Calculated properties

r2SCAN+rVV10 gives wurtz-kesterite Cu₂ZnSiSe₄ a cell volume of 333.8 Å³ and a number of atoms in the cell of 16.
r2SCAN+rVV10 gives Ag₂InGaS₄ in I4̄, #82 a volume of the conventional unit cell of 363.5 Å³ and a number of formula units Z of 2.
GGA-PBE predicts that high-temperature monoclinic Bi₂MoO₆ has a volume of the unit cell of 2272 Å³, a number of atoms in the cell of 144 and a volume per atom of 15.78 Å³.
PET-OMat-S (machine-learned potential) gives Heusler Co₂MnGa a cell volume (Z = 4) of 184.3 Å³ and a volume per atom of 11.52 Å³.
r²SCAN predicts that TaMo2N3 in R32 has a unit cell volume (hexagonal axes, 18 atoms) of 186.6 Å³.
r2SCAN+rVV10 predicts that La₃ScSe₆ in R3̄, #148 has a cell volume V (hexagonal axes, Z = 6) of 1854 Å³ and a volume per atom of 30.90 Å³.
GGA-PBE predicts that hcp Ru has a unit cell volume (2 atoms) of 27.43 Å³.
r2SCAN+rVV10 gives InAlSi₂Se₆ in P1, #1 a volume of the conventional unit cell of 259.2 Å³ and a number of atoms in the cell of 10.
N12 gives HfPb in Cmcm, #63 a volume of the unit cell of 189.8 Å³, a number of formula units Z of 4 and a volume per atom of 23.72 Å³.
LDA predicts that W₂MoO₉ in P4/mmm, #123 has a unit cell volume of 162.6 Å³ and a number of atoms in the cell of 12.
GGA-PBEsol predicts that SrPd₂Al₃ in P6/mmm, #191 has a volume of the unit cell of 111.1 Å³ and a number of formula units Z of 1.
optB88-vdW gives PbTi₂O₅ in Pmmn, #59 a unit cell volume of 216.7 Å³ and a number of formula units Z of 2.
PET-OMat-S (machine-learned potential) gives CoCuNiSi₃ in R3m, #160 a unit cell volume (hexagonal axes, 18 atoms) of 237.3 Å³.
r²SCAN predicts that Li₅H₄F in R3m, #160 has a cell volume V (hexagonal axes) of 294.9 Å³, a number of atoms in the cell of 30 and a volume per atom of 9.830 Å³.
MS-B86bl predicts that Zr₈CuNiGa₂ in P422, #89 has a unit cell volume (Z = 1) of 234.1 Å³ and a volume per atom of 19.51 Å³.
r²SCAN predicts that Mn₃Zn₂ in P4/mmm, #123 has a unit cell volume (10 atoms) of 142.9 Å³.